AZTS (I-42m), positive charge carriers (holes)
functional: HSE06 with spin–orbit coupling
300 K Seebeck coefficient when doped to 1e+18 carriers per cubic centimeter: 562 uV/K
300 K Seebeck coefficient when doped to 1e+19 carriers per cubic centimeter: 365 uV/K
300 K Seebeck coefficient when doped to 1e+20 carriers per cubic centimeter: 179 uV/K
300 K Seebeck coefficient when doped to 1e+21 carriers per cubic centimeter: 60 uV/K

C13H22N2O (P-1)
functional: r²SCAN+rVV10
Pugh's ductility index (B/G): 1.65
longitudinal speed of sound: 4.09 km s⁻¹
shear sound velocity: 2.37 km s⁻¹
average sound velocity: 2.63 km s⁻¹
Debye temperature θD: 398 K
minimum lattice thermal conductivity κ_min: 1.3 W/m-K

mercury(II) hydroxide nitrate (P2_1/c)
functional: r²SCAN+rVV10 shifted to the HSE06 gap
RI (long-wavelength limit): 1.82
high-frequency dielectric constant: 3.32
refractive index at 589 nm: 1.86
birefringence in the long-wavelength limit: 0.187
589 nm birefringence: 0.199
Abbe value: 33

hexagonal Cr2AlC(0001)/trigonal Nd2O2S(0001) interface
functional: r²SCAN+rVV10
minimum atom–atom distance between film and substrate: 1.97 Å
interfacial dipole shift: 1.93 eV

PdO2F2 (P-1), (100) biaxial strain, ε = +2.4%
functional: r²SCAN+D3(BJ)
lattice constant a: 4.577 Å
length of lattice vector b: 5.531 Å
c: 5.786 Å
D_calc: 4.651 g/cm³
average nearest-neighbour interatomic distance: 1.715 Å
distance from oxygen to the closest atom in its first coordination shell: 1.290 Å

AlCr5S8 (F-43m)
functional: DFT (r2SCAN)
energy above the convex hull: 0.0 meV per atom
cohesive energy: 4.27 eV/atom
D_calc: 3.55 g/cm³

ErCuPb (P63mc), holes
functional: r²SCAN with spin–orbit coupling
remark: The undoped crystal's own electrons and holes change the coefficient by 10 μV/K or more up to 10²⁰ per cm³ at 300 K, up to 10²¹ at 600 K and up to 10²¹ at 900 K, and the second set's often at heavier doping and lower temperature too. Those values, of which some even have their sign reversed, hang on the overlap, and on giving electrons and holes the same relaxation time. r2SCAN can close a real gap. In the DFT code and without spin-orbit coupling, HSE06 gives these bands no gap
900 K Seebeck coefficient when doped to 1e+18 carriers per cubic centimeter: -34 uV/K
900 K Seebeck coefficient when doped to 1e+19 carriers per cubic centimeter: -33 uV/K
900 K Seebeck coefficient when doped to 1e+20 carriers per cubic centimeter: -32 uV/K
900 K Seebeck coefficient when doped to 1e+21 carriers per cubic centimeter: 7 uV/K

ZnTl2SiP4 (I-42m)
functional: hybrid DFT (HSE06)
calculated minimum direct band gap: 1.22 eV
calculated band gap with SOC: 1.17 eV